DFT results

MACE-MPA-0 (machine-learned potential) gives Mg₂Co₁₀As₃P (space group No. 5) a volume of the conventional unit cell of 410.9 Å³, a number of atoms in the cell of 32 and a volume per atom of 12.84 Å³. PET-OMat-S (machine-learned potential) predicts that TiCrSb (space group Pnma) has a unit cell volume (Z = 4) of 209.4 Å³.